DFT-r2SCAN predicts that MnWNb14 in P4/mmm, No. 123 has a largest local spin moment inside an integration sphere of 3.49 μ_B.

DFT-r2SCAN predicts that CrAl3S6 in R3, No. 146 (at 600 kelvin) has a κL,a of 3.9 W m-1 K-1, a LTC along the b-axis of 3.9 W m-1 K-1 and a lattice thermal conductivity along the c axis of 2.7 W m-1 K-1.

DFT-r2SCAN predicts that Ba2CuPoO6 in Fm-3m has a magnetization M of 0.11 μB/atom.

DFT-HSE06 gives C12H10O2 in P21/c a calculated lowest direct bandgap of 3.27 eV and a bandgap calculated with spin–orbit coupling (SOC) of 3.27 eV.

DFT-r2SCAN gives KLiPO3F·H2O in P2_1/c, No. 14 an rms vibrational amplitude of H in the a direction at 298 K of 0.191 Å, a square root of the b-axis mean-square displacement of H at 298 K of 0.180 Å, a r.m.s. amplitude of thermal vibration of H along the c-axis at T = 298 K of 0.172 Å, an rms vibrational amplitude of P in the a direction at 298 K of 0.111 Å, a square root of the b-axis mean-square displacement of P at 298 K of 0.103 Å and a r.m.s. amplitude of thermal vibration of P along the c-axis at T = 298 K of 0.108 Å.

DFT-r2SCAN gives Tb5S7 in C2/m, No. 12 a spectral width of the hyperbolic regime of 0.61 eV and an absorptive part ε2 of the interband dielectric function averaged from 800 to 2500 nm of 3.3.

DFT-HSE06 gives InFe2Se2 in I4/mmm, No. 139 a calculated band gap of 0.00 eV.

HISS predicts that the (11-20) surface of Ta3HfC2As2 in P3m1, No. 156 (thickness t = 8.3 Å) has an electronic density of states near the Fermi level (within about 0.2 eV) of 0.327 states/eV per atom.

DFT-r2SCAN gives BaCuSn2 in Cmcm a real part of the dielectric constant at a wavelength of 633 nm of 9.2 and an ε″(633 nm) of 21.

DFT-HSE06 gives Al2Pt2LaSc in P-3m1, No. 164 (at 12 GPa) a lowest zone-centre optic mode frequency (negative when imaginary) of 84.83 1/cm.

r2SCAN with HSE06 band edges predicts that crystalline Ru3Tc on amorphous ZrO2 with 7 O/nm² between them (remark: a learned potential made the glass; doubtful) has a p-type Schottky barrier height of 2.786 eV.

r2SCAN and r2SCAN+rVV10 predicts that Cs3SbS4 in Pnma, No. 62 has a highest polar LO phonon frequency of 400 1/cm.